crystal	symmetry	case	functional	result
uklonskovite (NaMg(SO4)F·2H2O)	-	-	r²SCAN	vibrational entropy S_vib at T = 50 K 15 J/(mol K); vibrational entropy S_vib at T = 100 K 56 J/(mol K); vibrational entropy S_vib at T = 200 K 141 J/(mol K); vibrational entropy S_vib at T = 298 K 214 J/(mol K); vibrational entropy S_vib at T = 600 K 381 J/(mol K); vibrational entropy S_vib at T = 1000 K 526 J/(mol K)
In2ZnMgSr	#119	-	r²SCAN	energy above the hull (EAH) 75 meV atom⁻¹; cohesion energy 2.30 eV atom⁻¹; density of states at the Fermi level 0.44 per eV per atom; Sommerfeld parameter γ from the bare DOS at EF 5.15 mJ/(mol K²); volumetric mass density 5.20 g/cm^3
InHf4Ge7	#119	-	r²SCAN	energy above the hull (EAH) 30 meV atom⁻¹; cohesion energy 5.03 eV atom⁻¹; density of states at the Fermi level 0.24 per eV per atom; Sommerfeld parameter γ from the bare DOS at EF 6.7 mJ/(mol K²); volumetric mass density 10.15 g/cm^3; E_form (SOC) -0.444 eV atom⁻¹
Ga4MnZnS8	#5	-	r²SCAN	vibrational entropy S_vib at T = 50 K 39 J/(mol K); vibrational entropy S_vib at T = 100 K 123 J/(mol K); vibrational entropy S_vib at T = 200 K 279 J/(mol K); vibrational entropy S_vib at T = 298 K 396 J/(mol K); vibrational entropy S_vib at T = 600 K 626 J/(mol K); vibrational entropy S_vib at T = 1000 K 801 J/(mol K)
CaAg2Ga4	C2/m	-	r²SCAN	energy above the hull (EAH) 112 meV atom⁻¹; cohesion energy 2.93 eV atom⁻¹; density of states at the Fermi level 0.35 per eV per atom; Sommerfeld parameter γ from the bare DOS at EF 5.81 mJ/(mol K²); volumetric mass density 6.62 g/cm^3
La3Au3Sb4	I-43d	-	r²SCAN+rVV10	Cv(50 K) 131 J/(mol K); Cv(100 K) 207 J/(mol K); Cv(200 K) 237 J/(mol K); Cv(298 K) 244 J/(mol K); Cv(600 K) 248 J/(mol K); Cv(1000 K) 249 J/(mol K)
In5Co4Fe	#123	uniaxial [110] strain of +1.6%	PBEsol+DMFT	Sommerfeld coefficient γ 48.57 mJ/(mol K²)
Y3AuAl2	P4/mmm	-	r²SCAN	energy above the hull (EAH) 63 meV atom⁻¹; cohesion energy 4.41 eV atom⁻¹; density of states at the Fermi level 0.61 per eV per atom; Sommerfeld parameter γ from the bare DOS at EF 8.58 mJ/(mol K²); volumetric mass density 6.10 g/cm^3; E_form (SOC) -0.590 eV atom⁻¹